First-principles data

Formula, Space group, Theory, Remark, Largest local moment [μB], Magnetisation μ_0M [T], Absolute value of the spin polarization at E_F [%], FM stabilisation energy against the most favourable competing order [meV per magnetic atom]
Zn4Ru30MgSi, "C2/m, #12", DFT (r2SCAN), the magnetic order is undecided, 0.28, 0.01, 1, 0.0